[GGA-PBEsol] Sc2Pr2PbO7 (I4/mmm): ΔEf = -3.05 eV/atom
[r²SCAN] Zn2Hg3S4Te (R3m), at the lattice parameters of Cd3Zn2S4Te: minimum optical phonon frequency ω_min at the Γ point (imaginary modes negative) = 17.04 cm-1
[HSE06 with spin–orbit coupling] SbO(AsO4) (P212121), electrons: Seebeck coefficient (1e+18 cm⁻³ doping, 900 K) = -523 μV/K, Seebeck coefficient (1e+19 cm⁻³ doping, 900 K) = -327 μV/K, Seebeck coefficient (1e+20 cm⁻³ doping, 900 K) = -147 μV/K
[HSE06 with spin–orbit coupling] Sc2SeS2 (Immm), holes: Seebeck coefficient (1e+18 cm⁻³ doping, 900 K) = 677 μV/K, Seebeck coefficient (1e+19 cm⁻³ doping, 900 K) = 480 μV/K, Seebeck coefficient (1e+20 cm⁻³ doping, 900 K) = 294 μV/K, Seebeck coefficient (1e+21 cm⁻³ doping, 900 K) = 140 μV/K
[r²SCAN] KN3O4 (P21/c): Vzz(K) = -0.78 ×10²¹ V/m², electric field gradient asymmetry η at the potassium nucleus = 0.41, absolute value of eQV_zz/h at the potassium nucleus = 1.13 MHz, highest nuclear quadrupole resonance frequency of potassium = 0.581 MHz
[HSE] GaCu2BS4 (I-4), S-on-B antisite (S(B)): transition level ε(−3/−2) measured from the VBM = 1.99 eV, transition level ε(−3/−2) measured down from the CBM = 1.09 eV
[HSE06+BSE] CoLiO2 (P63/mmc): spectral position of the lowest-energy bright exciton = 3.696 eV
[r²SCAN] ScAsO3 (R3m): dNN(As–O) = 1.81 angstrom, dNN(Sc–O) = 2.02 angstrom
[HSE] CuLa3O2S3 (Pnma): ΔEf = -2.60 eV/atom
[r²SCAN] K2B4O5(OH)4·H2O (P-1): energy above the hull (EAH) = 0.0 meV/atom, crystal binding energy relative to isolated atoms = 5.09 eV/atom, crystallographic density Dx = 2.14 g cm⁻³
[the study of doping limits (r2SCAN+rVV10, against HSE06's band edges)] In4S3 (Pnnm): depth of the n-type pinning level below the bottom of the conduction band = -0.05 eV, p-type doping limit above the VBM = 0.51 eV
[r²SCAN] Sn3AlBa2 (Cm): reflectance at a wavelength of 450 nm = 47 %, reflectance at a wavelength of 550 nm = 44 %, reflectance at a wavelength of 633 nm = 44 %, reflectance at a wavelength of 650 nm = 45 %
[r2SCAN with spin–orbit coupling] Bi2LaLi3 (P-3m1), p-type transport (remark: The undoped crystal's own electrons and holes change the coefficient by 10 μV/K or more up to 10¹⁹ per cm³ at 300 K, up to 10²⁰ at 600 K and up to 10²⁰ at 900 K, and the second set's often at heavier doping and lower temperature too. Those values, of which some even have their sign reversed, hang on the overlap, and on giving electrons and holes the same relaxation time. r2SCAN can close a real gap. HSE06 gives these bands no gap): Seebeck coefficient (1e+18 cm⁻³ doping, 600 K) = -14 μV/K, Seebeck coefficient (1e+19 cm⁻³ doping, 600 K) = 6 μV/K, Seebeck coefficient (1e+20 cm⁻³ doping, 600 K) = 106 μV/K, Seebeck coefficient (1e+21 cm⁻³ doping, 600 K) = 55 μV/K
[r2SCAN+rVV10 with HSE06 band edges] Fm-3m CaF2(111) on Cmc21 Rb2S3(110): VBO (CaF2 − Rb2S3) = -5.40 eV, CBO (CaF2 − Rb2S3) = 1.70 eV
[GGA-PBEsol] Rh5NbZr6 (001) surface (Immm), film thickness 20.6 Å: electron work function = 4.11 eV
[r2SCAN+rVV10 with HSE06 band edges] Rh(111) on HfO2(110) (polar orthorhombic hafnia structure): electron Schottky barrier = 3.24 eV
[r²SCAN] UNa5O6 (C2/m) (remark: without LO-TO splitting): highest optical phonon frequency at Γ = 655 cm-1
[r²SCAN] rock-salt ScAs (Fm-3m): crystallographic density Dx = 4.85 g cm⁻³, ΔE vs. competing phases = -408 meV/atom, crystal binding energy relative to isolated atoms = 5.04 eV/atom, total density of states (TDOS) at EF = 0.11 per eV per atom; vs expt.: cohesive energy 945 kJ/mol (heats of formation)
[r²SCAN] GaSc6As2 (P-62m): abs. cross section per particle volume (small sphere in water, 400–700 nm) = 17 μm²/μm³, abs. cross section per particle volume (small sphere in water, 700–1350 nm) = 5.0 μm²/μm³
[r2SCAN+U] KFeCr2O8 (C2/m): G-modulus = 19.8 GPa, Young's modulus E = 49.2 GPa, Poisson coefficient = 0.24, crystallographic density Dx = 2.99 g cm⁻³, hydrostatic bulk modulus = 25.0 GPa, universal anisotropy index A^U = 1.8
[GGA-PBEsol] Zn2Mg4S3Te3 (P3m1), at the lattice parameters of Cd4Zn2S3Te3: Debye temperature derived from elastic moduli = 250.7 K
[r2SCAN+rVV10 with HSE06 band edges] AlInSb2 (P-4m2), substitutional Sn on the In site (Sn(In)), under the most favorable growth conditions for the defect (remark: further charges may be stable): defect formation energy of the +1 charge state for EF at the valence band edge = -0.25 eV, defect formation energy of the -1 charge state for EF at the valence band edge = 2.19 eV
[r²SCAN] CuPt3Y2Ge4 (P-4m2): unscreened plasma energy of the conduction electrons = 5.21 eV, minimum Drude plasma frequency over polarization directions = 4.82 eV, lowest-energy plasmon = 16.26 eV, plasmonic quality factor −ε1/ε2 at 633 nm = 0.34, solar absorptance αs (opaque) = 41 %, luminous transmittance of a 10 nm thick film = 39 %
[r²SCAN] Ga4Sc4La3 (Immm): G-modulus = 27.9 GPa, Young's modulus E = 72.2 GPa, Poisson coefficient = 0.29, crystallographic density Dx = 5.24 g cm⁻³, hydrostatic bulk modulus = 57.0 GPa, universal anisotropy index A^U = 1.8